In4SbAs3 in P-43m was studied in BLYP, where its unit-cell volume equals 267.4 Å³ and its number of atoms in the cell equals 8.